crystal & space group & theory & remark & result \\
\hline
Ba$_2$SSe & R-3m & DFT (LDA) & - & volume of the conventional unit cell (hexagonal axes) 392.3 Å³; number of formula units Z 3 \\
La(OH)$_2$Cl & Pnma & DFT-r2SCAN & - & volume of the conventional unit cell 319.9 Å³; number of formula units Z 4 \\
6H-CdI2 & P3m1 & PBE+D3(BJ) & - & volume of the conventional unit cell (Z = 3) 318.5 Å³ \\
Ag$_2$CdPbS$_2$Se$_2$ & Fmm2 & DFT-r2SCAN & - & volume of the conventional unit cell (Z = 4) 864.2 Å³ \\
KZnH$_3$ & Pnma & DFT-r2SCAN & - & volume of the conventional unit cell (Z = 4) 310.6 Å³; volume per atom 15.53 Å³ \\
SrCaFeBiO$_6$ & F-43m & DFT-PBEsol & not the ground state & volume of the conventional unit cell 524.3 Å³; number of atoms in the cell 40 \\
Y$_4$Hf$_3$Zr$_3$O$_{18}$ & Cm & DFT-PBEsol & - & volume of the conventional unit cell 778.7 Å³; number of formula units Z 2 \\
Fe$_2$PtPd & Pmm2 & DFT-PBEsol & - & volume of the conventional unit cell (12 atoms) 159.4 Å³ \\
TaNi$_3$ & Pmmn & DFT-PBEsol & - & volume of the conventional unit cell (Z = 2) 95.07 Å³ \\
CoMgAl$_4$O$_8$ & F-43m & rigid-ion Morse (force field) & - & volume of the conventional unit cell 525.2 Å³; number of atoms in the cell 56 \\
WMoSe$_4$ & Pmmn & rev-vdW-DF2 & - & volume of the conventional unit cell 247.1 Å³; number of formula units Z 2; volume per atom 20.59 Å³ \\
Sc$_3$TiNi$_4$ & Fmmm & DFT-PBEsol & - & volume of the conventional unit cell 471.0 Å³; number of atoms in the cell 32; volume per atom 14.72 Å³ \\
ZnSiN$_2$ & R-3m & DFT (LDA) & - & volume of the conventional unit cell (hexagonal axes) 100.3 Å³; number of atoms in the cell 12 \\
Pt6Zn2PbSb3 & Pm & SevenNet-l3i5 (machine-learned potential) & - & volume of the conventional unit cell (12 atoms) 244.9 Å³ \\
Ba2YO3F & P4/nmm & SevenNet-l3i5 (machine-learned potential) & - & volume of the conventional unit cell (14 atoms) 271.4 Å³ \\
ordered Cs$_{0.5}$K$_{0.5}$GeCl$_3$ & P4/mmm & MACE-MPA-0 (machine-learned potential) & - & volume of the conventional unit cell (10 atoms) 299.7 Å³ \\
ReNi$_2$ & P6$_3$/mmc & DFT-r2SCAN & - & volume of the conventional unit cell (Z = 4) 138.7 Å³ \\
PdNi$_5$Se$_8$ & F-43m & DFT-PBEsol & - & volume of the conventional unit cell (Z = 4) 986.6 Å³ \\
HgGeN$_2$ & P3m1 & PET-MAD-S 1.6 (machine-learned potential) & - & volume of the conventional unit cell (4 atoms) 55.14 Å³ \\
Cs$_5$Sr$_2$As$_3$ & I4/mmm & DFT-PBEsol & - & volume of the conventional unit cell 804.7 Å³; number of formula units Z 2 \\
FeP$_2$O$_7$ & P-1 & r²SCAN+U & - & volume of the conventional unit cell 258.0 Å³; number of atoms in the cell 20 \\
La$_3$NiSn & P6$_3$/mmc & DFT-PBEsol & - & volume of the conventional unit cell (10 atoms) 270.3 Å³ \\
V$_2$Pd$_3$Au$_3$ & Fmmm & DFT-HSE06 & - & volume of the conventional unit cell (Z = 4) 518.7 Å³ \\
CuSe & P4/nmm & vdW-DF-cx & - & volume of the conventional unit cell 74.91 Å³; number of atoms in the cell 4 \\
SnPbSi$_2$Ge$_4$ & Fmm2 & GFN1-xTB (tight binding) & - & volume of the conventional unit cell (32 atoms) 850.2 Å³; volume per atom 26.57 Å³ \\
TiRhPtCu & P-1 & DFT-PBEsol & - & volume of the conventional unit cell 54.32 Å³; number of atoms in the cell 4; volume per atom 13.58 Å³ \\
Sc$_2$CoAs & Amm2 & SevenNet-0 (machine-learned potential) & - & volume of the conventional unit cell (Z = 2) 140.2 Å³; volume per atom 17.52 Å³ \\
Zr$_5$HfCN$_5$ & P3m1 & DFT-PBEsol & - & volume of the conventional unit cell 142.7 Å³; number of atoms in the cell 12 \\
Cu$_2$CdSiSe$_3$S & Pmn2$_1$ & DFT-r2SCAN & - & volume of the conventional unit cell (Z = 2) 345.0 Å³; volume per atom 21.56 Å³ \\
TiCu$_2$ & Cmcm & DFT-r2SCAN & - & volume of the conventional unit cell (Z = 4) 156.7 Å³ \\
Sn$_3$S$_2$Se$_4$ & P3m1 & PET-OMat-S+D3(BJ) (machine-learned potential) & - & volume of the conventional unit cell (Z = 1) 221.0 Å³; volume per atom 24.56 Å³ \\
ordered Ga$_{0.375}$Al$_{0.625}$Sb$_{0.375}$As$_{0.625}$ & Cm & DFT-r2SCAN & - & volume of the conventional unit cell (32 atoms) 805.8 Å³ \\